Task: estimate the r²SCAN result for KAuC2 (space group P4/mmm).
Answer: pressure coefficient of the band gap dE_g/dP -68.1 meV/GPa, theoretical volumetric deformation potential of the energy gap 1.47 eV, theoretical direct-gap volume deformation potential aV 0.77 eV and bulk modulus 21.5 GPa

Task: estimate the r²SCAN result for Ge1 Ir1 Se1 (space group P2_1/c, #14).
Answer: pressure coefficient of the band gap dE_g/dP 5.8 meV/GPa, theoretical volumetric deformation potential of the energy gap -0.84 eV, theoretical direct-gap volume deformation potential aV -2.48 eV and bulk modulus 144 GPa